Computed values

DFT-PBEsol predicts that cubic BAs (at 2.5 GPa) has a B_0 of 150 GPa. In experiments on BAs (cubic, F-43m) at ambient pressure, the bulk modulus is 148 GPa. DFT (LDA) predicts that Al₃P₂As (Imm2) has a B_0 of 84 GPa. PET-OMAD-S (machine-learned potential) predicts that TiNbC₂ (P4/mmm) has a B_0 of 256 GPa. DFT-PBEsol predicts that ZrTa₂B₆ (R3̄m) has a B_0 of 297 GPa.